Simulation summary

Ga2GeS (I-42d), (110) surface by the study of adsorption in HSE06+D4 (starting from r2SCAN+rVV10's structures) => HSE06-D4 adsorption energy of CO -0.39 eV
LaAgMgTe₃ (#11) by r2SCAN+rVV10 => K/G 2.03, longitudinal sound velocity vL 3.43 km/s, vt 1.87 km/s, average speed of sound 2.09 km/s, characteristic Debye temperature Θ 203 K, amorphous limit of the lattice thermal conductivity 0.43 W/(m·K)
LiTlNd₂Mo₄O₁₆ (#15), point defect N_O, 8f site at (0.15, 0.17, 0.04), most favorable growth conditions for the defect by r2SCAN with HSE06 band edges => energy of defect formation with the Fermi level at the gap centre 2.28 eV
CaMg4Ag5 (P4/mmm) by r2SCAN => NN Mg–Ag separation 2.84 Å, NN Ca–Ag separation 3.18 Å
BaAg₂In₅(103) slab (#71), outermost layer Ag, subsurface 2 In by r2SCAN => specific surface energy 0.5 J/m²
NiAl(110) deposited on Al-terminated 211 MAX-type V₂AlC(0001) by r2SCAN+rVV10 => reversible work per unit area to separate the interface into two free surfaces 3.08 J/m², work of adhesion (capped at twice the metal surface energy) 3.08 J/m², Young contact angle θY 57 deg, equilibrium interface separation deq 2.16 Å
CsAgF₃ (#140) by r2SCAN => electron effective mass for density of states calculations 4.3 mₑ, effective density of states in the conduction band at 300 K 2.2e+20 cm^-3, energy offset of the next same-spin conduction band 0.00 eV, mh 1.3 mₑ, density of states effective mass of holes 2.4 mₑ, effective density of states in the valence band at 300 K 9.4e+19 cm^-3
MnFePd4 (Cmmm) by r2SCAN => heat of formation -0.3 eV/atom
a-Si₂₁.₄Mg₁₂.₂Al₄.₆O₆₁.₈ by r2SCAN+rVV10 (remark: a learned potential made the glass) => mass density ρm 2.69 g/cm^3
Re₃HS₄ (#12) by r2SCAN => heat of formation -0.5 eV/atom
Sr₃AuAl₃Si₂ (#189) by r2SCAN => heat of formation -0.5 eV/atom
NaTl₂In₃Br₆ (#12) by r2SCAN+rVV10 => electron effective mass along [010] 0.29 mₑ, electron effective mass along [101] 0.36 mₑ, electron effective mass me* at 3° to [101̄] 0.53 mₑ